| Compound | Symmetry | Theory | Field gradient Vzz (Cu) [×10²¹ V/m²] | Field gradient's asymmetry (Cu) | Quadrupole coupling size (Cu) [MHz] | Highest NQR line (Cu) [MHz] | Field gradient Vzz (Ge) [×10²¹ V/m²] | Field gradient's asymmetry (Ge) |
|---|---|---|---|---|---|---|---|---|
| Tb3CuGeSe7 | P63 | DFT (r2SCAN) | 7.91 | 0.00 | 42.1 | 21.0 | -1.39 | 0.00 |